La2Pd6Sb [C2/m]
functional: r2SCAN
shear modulus: 28.3 GPa
Young's modulus: 78.5 GPa
Poisson's ratio (μ): 0.39
volumetric mass density: 9.55 g/cc
B: 116 GPa
elastic anisotropy index Aᵁ: 0.49